Q: What does GAM give for Al₂CuRu (No. 65)?
A: The volume of the conventional unit cell (Z = 4) is 214.2 Å³ and the volume per atom is 13.39 Å³.

Q: What does r²SCAN+rVV10 give for C₂H₄B₇N₇ (No. 6)?
A: The unit-cell volume is 328.0 Å³, the number of atoms in the cell is 40 and the volume per atom is 8.200 Å³.

Q: What does PBE give for zinc-blende SiGe (F-43m)?
A: The unit-cell volume is 175.6 Å³ and the number of formula units Z is 4.

Q: What does r2SCAN give for OsCr₇Pb₈O₃₂ (No. 1)?
A: The unit cell volume is 712.3 Å³, the number of atoms in the cell is 48 and the volume per atom is 14.84 Å³.